First-principles data

At the HSE06 with r²SCAN's spin-orbit shift level, a vertical ZrS3/WSe2 heterostructure of monolayers shows a calculated Eg(WSe2) of 1.720 eV and a calculated Eg(ZrS3) of 2.013 eV.
According to HSE06, Ga4Ti2Lu in I4/mmm (uniaxial strain ε = +1.2% along [001]) has a lowest zone-centre optic mode frequency (negative when imaginary) of 76.41 cm-1.
At the r²SCAN+rVV10 level, C6H10Cl2N2 in C2/c shows a distance between the nearest hydrogen and nitrogen atoms of 1.05 angstrom, a distance between the nearest carbon and hydrogen atoms of 1.08 angstrom, a dNN(C–C) of 1.39 angstrom and a distance between the nearest hydrogen and chlorine atoms of 2.06 angstrom.
At the HSE06 level, Ta3W6Mo2 in C2/m shows a DOS within ~0.4 eV of EF of 0.353 states/eV per atom.